Task: estimate the r²SCAN result for Ag1 B3 F12 in R3c.
Answer: D_calc 2.88 g cm⁻³

Q: What does r²SCAN give for the (130) facet of C1 V3 in Cmcm?
A: The workfunction is 4.2 eV.

Q: What does r²SCAN give for La2AuGa4Al3 in P-4m2?
A: The volume-normalised absorption cross-section of a small spherical particle in water over 400–700 nm is 12 μm²/μm³ and the volume-normalised absorption cross-section of a small spherical particle in water over 700–1350 nm is 3.9 μm²/μm³.

Task: estimate the r²SCAN result for ordered Sr0.5Ca0.5O2 in C2.
Answer: stiffness matrix element C46 1.2 GPa

Task: estimate the r2SCAN+rVV10 result for Bi2In3S7 in Cmc21 (remark: without LO-TO splitting).
Answer: highest-frequency Γ mode without LO–TO splitting 308 cm^-1

Q: What does r²SCAN give for F6 Ge1 Rb2 in P6_3mc?
A: The conduction-band effective mass is 0.62 m0.

Task: estimate the r²SCAN result for Ag on a ZnSe(110) substrate.
Answer: interfacial energy 0.81 J m-2

Task: estimate the MACE-MPA-0 (machine-learned potential) result for ordered Al1.5Ga0.5YN3 in P-6m2.
Answer: softest optical mode frequency at q = 0 (negative if unstable) -296.2 cm^-1

Task: estimate the r²SCAN result for La2 Ni1 Rh1 in P2_1/m.
Answer: volume-normalised absorption cross-section of a small spherical particle in water over 400–700 nm 14 μm²/μm³ and volume-normalised absorption cross-section of a small spherical particle in water over 700–1350 nm 4.5 μm²/μm³

Q: What does r2SCAN + SOC give for Cs4HTeCl in I4mm?
A: The hole-band spin splitting is 0.00 meV, the magnitude of the conduction-band spin splitting is 0.00 meV and the conduction-band spin-splitting constant α is 0.05 eV Å.

Task: estimate the r2SCAN + SOC result for ordered CuAlTe1.5Se0.5 in C2.
Answer: thermoelectric power of the undoped crystal along its lowest-resistivity direction at 900 K -418 uV/K, intrinsic Seebeck coefficient along the second most conductive axis at 900 K -446 uV/K and intrinsic thermopower along the third most conductive direction at 900 K -329 uV/K

Task: estimate the r2SCAN+U result for YTiO3 in P1.
Answer: D_calc 4.72 g cm⁻³ and ΔE vs. competing phases 100 meV per atom